First-principles data

Formula & Symmetry & Theory & γ (r2SCAN) [mJ/(mol K²)] \\
\hline
RhSnZr & #190 & r²SCAN with the coupling to phonons & 4.33 \\
HfN$_{2}$Ta & #57 & r²SCAN with the coupling to phonons & 3.82 \\
Ba$_{3}$Sn$_{5}$ & #63 & r²SCAN with the coupling to phonons & 13.57 \\
CuCd4Se5 & I-4 & r²SCAN with the coupling to phonons & 15.29 \\